Crystal	Symmetry	Method	Remark	Result
Ca7Mg24NiO32	Fmmm, No. 69	r2SCAN0	the magnetic order is undecided	largest atomic moment 1.75 μB; magnetisation 0.04 T
Rb2BaFeCrO8	R3m	r2SCAN+U	-	largest atomic moment 1.43 μB; magnetisation 0.00 T; lead of parallel spins over the best other order -1 meV per magnetic atom
MoNiIrSi2	Pm	r²SCAN	the magnetic order is undecided	largest atomic moment 0.16 μB; magnetisation 0.00 T; size of the spin polarisation at Fermi level 0.00 %; lead of parallel spins over the best other order -2 meV per magnetic atom
CrVW2O8	C2/m	r2SCAN+U	-	largest atomic moment 2.48 μB; magnetisation 0.63 T; lead of parallel spins over the best other order 6 meV per magnetic atom
YMnCo4	P63mc, No. 186	r²SCAN	-	largest atomic moment 3.95 μB; magnetisation 1.43 T; size of the spin polarisation at Fermi level 70 %; lead of parallel spins over the best other order 112 meV per magnetic atom
Gd2IrO5	P21/c, No. 14	r2SCAN+rVV10	the magnetic order is undecided	largest atomic moment 6.83 μB; magnetisation 0.12 T; size of the spin polarisation at Fermi level 100 %; lead of parallel spins over the best other order -4 meV per magnetic atom
quadruple perovskite YCu3Cr4O12	-	r2SCAN+U	-	largest atomic moment 1.93 μB; magnetisation 0.37 T; size of the spin polarisation at Fermi level 100 %; lead of parallel spins over the best other order -84 meV per magnetic atom
YFe2Si2	I4/mmm, No. 139	r²SCAN	-	largest atomic moment 2.60 μB; magnetisation 0.75 T; size of the spin polarisation at Fermi level 14 %; lead of parallel spins over the best other order 37 meV per magnetic atom
nickel metavanadate	P-1, No. 2	r2SCAN+U	the magnetic order is undecided	largest atomic moment 1.67 μB; magnetisation 0.24 T; lead of parallel spins over the best other order -1 meV per magnetic atom
Au2UTe6	P21/m	r2SCAN+rVV10	the magnetic order is undecided	largest atomic moment 2.40 μB; magnetisation 0.00 T; size of the spin polarisation at Fermi level 4 %; lead of parallel spins over the best other order -1 meV per magnetic atom
La8Co	Fm-3m	r²SCAN	-	largest atomic moment 1.06 μB; magnetisation 0.10 T; size of the spin polarisation at Fermi level 21 %; lead of parallel spins over the best other order 215 meV per magnetic atom
6H-perovskite Ba3CuRu2O9	Cmcm, No. 63	r²SCAN	-	largest atomic moment 1.38 μB; magnetisation 0.00 T; lead of parallel spins over the best other order -65 meV per magnetic atom
FeGa7(BAs4O16)(AsO4)5	C2	r2SCAN+U	the magnetic order is undecided	largest atomic moment 3.82 μB; magnetisation 0.08 T; lead of parallel spins over the best other order 0.0 meV per magnetic atom
TaMn3Pd12	I4/mmm, No. 139	r²SCAN	-	largest atomic moment 4.21 μB; magnetisation 0.00 T; size of the spin polarisation at Fermi level 0.00 %; lead of parallel spins over the best other order -29 meV per magnetic atom
La4Cu3Si3I	P-6m2, No. 187	r²SCAN	the magnetic order is undecided	largest atomic moment 0.10 μB; magnetisation 0.05 T; size of the spin polarisation at Fermi level 29 %
lithium osmate	R-3, No. 148	r²SCAN	-	largest atomic moment 1.23 μB; magnetisation 0.00 T; lead of parallel spins over the best other order -168 meV per magnetic atom
UZr2N3	C2/m, No. 12	r²SCAN	-	largest atomic moment 1.40 μB; magnetisation 0.00 T; size of the spin polarisation at Fermi level 0.00 %; lead of parallel spins over the best other order -9 meV per magnetic atom
Ti2WO6	Pmn21	r2SCAN+U	-	largest atomic moment 0.84 μB; magnetisation 0.00 T; lead of parallel spins over the best other order -137 meV per magnetic atom
Fe3Co2Rh3	R-3m, No. 166	r²SCAN	-	largest atomic moment 3.33 μB; magnetisation 1.87 T; size of the spin polarisation at Fermi level 70 %; lead of parallel spins over the best other order 111 meV per magnetic atom
Ti3CrAl2N2	P63/mmc, No. 194	r²SCAN	-	largest atomic moment 2.29 μB; magnetisation 0.00 T; size of the spin polarisation at Fermi level 0.00 %; lead of parallel spins over the best other order -27 meV per magnetic atom
CaFe8As24	Pm-3	r²SCAN	the magnetic order is undecided	largest atomic moment 1.12 μB; magnetisation 0.00 T; size of the spin polarisation at Fermi level 0.00 %; lead of parallel spins over the best other order -4 meV per magnetic atom
AcFe2H6	P6/mmm, No. 191	r²SCAN	-	largest atomic moment 2.11 μB; magnetisation 0.00 T; size of the spin polarisation at Fermi level 0.00 %; lead of parallel spins over the best other order -27 meV per magnetic atom
NpBC	Cmcm	r²SCAN	-	largest atomic moment 2.68 μB; magnetisation 0.00 T; size of the spin polarisation at Fermi level 0.00 %; lead of parallel spins over the best other order -65 meV per magnetic atom
CaRhO3	P21/m, No. 11	r²SCAN	the magnetic order is undecided	largest atomic moment 0.56 μB; magnetisation 0.21 T; size of the spin polarisation at Fermi level 100 %; lead of parallel spins over the best other order -1 meV per magnetic atom